{"formula": "BaTeS₂", "sg": "No. 44", "xc": "r2SCAN+rVV10", "elastic stiffness constant C11 [GPa]": 46.4, "elastic stiffness constant C12 [GPa]": 22.3, "elastic stiffness constant C13 [GPa]": 30.0, "elastic stiffness constant C22 [GPa]": 64.9, "elastic stiffness constant C23 [GPa]": 13.3, "elastic stiffness constant C33 [GPa]": 29.0}
{"formula": "V₂GaLaO₈", "sg": "No. 164", "xc": "r²SCAN", "B0 [GPa]": 114}